DFT results

Bi2O2Te (I4/mmm), +1% uniaxial strain along [001] by PET-MAD-S 1.6 (machine-learned potential) => min. optical phonon freq. at Γ (imag. as negative) 31.93 cm^-1
tetragonal LuTi2Ga4 (#139), +2.4% uniaxial strain along [001] by HSE06 hybrid DFT => min. optical phonon freq. at Γ (imag. as negative) 71.62 cm^-1
orthorhombic KLiCu2Br4 (#23), +0.5% uniaxial strain along [010] by HISS => min. optical phonon freq. at Γ (imag. as negative) 30.99 cm^-1
hexagonal NbCo5 (#189) by HSE06 hybrid DFT (remark: doubtful: the cell isn't fully relaxed) => min. optical phonon freq. at Γ (imag. as negative) -498.0 cm^-1
IrNiCu (I4mm), at 2.5 GPa by HSE06 hybrid DFT => min. optical phonon freq. at Γ (imag. as negative) 134.4 cm^-1
orthorhombic MgRhSi2 (#63) by DFT (PBEsol) => min. optical phonon freq. at Γ (imag. as negative) 126.6 cm^-1
monoclinic PdPt3Te4 (#12) by PET-MAD-S 1.6 (machine-learned potential) => min. optical phonon freq. at Γ (imag. as negative) 38.56 cm^-1
Ir2PdZn3 (Cmmm) by SevenNet-0 (machine-learned potential) => min. optical phonon freq. at Γ (imag. as negative) 38.46 cm^-1
orthorhombic MnCoPtNi (#47) by HSE06 hybrid DFT => min. optical phonon freq. at Γ (imag. as negative) 146.9 cm^-1
trigonal MgPd3Pt2 (#164), on the lattice of MgPd3Ag2 by r2SCAN meta-GGA => min. optical phonon freq. at Γ (imag. as negative) 71.22 cm^-1
trigonal HfTi2C3 (#156) by MACE-MPA-0 (machine-learned potential) (remark: doubtful) => min. optical phonon freq. at Γ (imag. as negative) 110.2 cm^-1
orthorhombic CsRb2KF4 (#44) by r2SCAN+D3(BJ) => min. optical phonon freq. at Γ (imag. as negative) -62.15 cm^-1, average electronic part of the relative permittivity 2.093, n_∞ (orientational average) 1.447
rhombohedral BiGaSb2S6 (#160) by rVV10 => min. optical phonon freq. at Γ (imag. as negative) -41.15 cm^-1
tetragonal MgCdZn2 (#139), on the lattice of MgAuZn2 by HSE06 hybrid DFT => min. optical phonon freq. at Γ (imag. as negative) 130.5 cm^-1
SeOF2 (P1) by HSE06+D3(BJ) => min. optical phonon freq. at Γ (imag. as negative) 88.26 cm^-1
monoclinic Cu2Ga2Se3Te (#5) by HSE06 hybrid DFT => min. optical phonon freq. at Γ (imag. as negative) 61.88 cm^-1
Mn2P (I4/mcm), +2.4% shear strain between [001] and [110] by r2SCAN meta-GGA => min. optical phonon freq. at Γ (imag. as negative) 171.2 cm^-1
trigonal Cd2Al2Se5 (#164), on the lattice of Mg2Al2Se5 by PBEsol+D3(BJ) => min. optical phonon freq. at Γ (imag. as negative) 25.63 cm^-1
tetragonal CdHgSe2 (#123) by r2SCAN meta-GGA => min. optical phonon freq. at Γ (imag. as negative) 40.84 cm^-1
cubic Mg6ZnSi (#200) by DFT (PBEsol) => min. optical phonon freq. at Γ (imag. as negative) 82.53 cm^-1, electron-phonon coupling strength λ 0.510, electronic MFP λ_e (T = 300 K) 7.551 nm
LaH2I (R-3m), +3% shear strain between [11-20] and [1-100] by PET-MAD-S 1.6+D3(BJ) (machine-learned potential) => min. optical phonon freq. at Γ (imag. as negative) 34.25 cm^-1
orthorhombic hafnium diselenide (#29) by DFT (PBEsol) => min. optical phonon freq. at Γ (imag. as negative) 51.53 cm^-1
hexagonal GeSiC2 (#187) by r2SCAN+D3(BJ) => min. optical phonon freq. at Γ (imag. as negative) 38.91 cm^-1, mean κ_lat (T = 300 K) 58.52 W m⁻¹ K⁻¹, κ_L perpendicular to c at 300 K 86.53 W m⁻¹ K⁻¹, c-axis lattice thermal conductivity at 300 K 2.521 W m⁻¹ K⁻¹, directionally averaged lattice thermal conductivity at 300 K without isotope scattering 61.64 W m⁻¹ K⁻¹
Ca2Ta2O7 (Fd-3m), -4.5% uniaxial strain along [111] by DFT (PBEsol) => min. optical phonon freq. at Γ (imag. as negative) 25.80 cm^-1, average electronic part of the relative permittivity 4.970, n_∞ (orientational average) 2.229, linear birefringence (e-ray index minus o-ray index) -0.029
monoclinic CdSn2ZnTe4 (#12) by DFT (PBEsol) => min. optical phonon freq. at Γ (imag. as negative) 52.00 cm^-1
rhombohedral bismuth(III) selenide, -3% uniaxial strain along [0001] by GFN1-xTB (tight binding) => min. optical phonon freq. at Γ (imag. as negative) 46.97 cm^-1
rhombohedral Na5Ga2 (#166) by SevenNet-0 (machine-learned potential) => min. optical phonon freq. at Γ (imag. as negative) 42.14 cm^-1
SrMg2Bi2 (I4/mmm) by optB88-vdW => min. optical phonon freq. at Γ (imag. as negative) 52.57 cm^-1
K2NaLiZn2O4 (Cm) by MACE-MPA-0 (machine-learned potential) => min. optical phonon freq. at Γ (imag. as negative) 71.94 cm^-1
TiMnCoSn (F-43m) by HISS => min. optical phonon freq. at Γ (imag. as negative) 242.4 cm^-1
NbS2 (R-3m), -1.5% biaxial strain in the (0001) plane, other dimensions held by GFN1-xTB (tight binding) => min. optical phonon freq. at Γ (imag. as negative) 172.5 cm^-1
Pt6AuBi (Fm-3m) by HISS => min. optical phonon freq. at Γ (imag. as negative) 57.22 cm^-1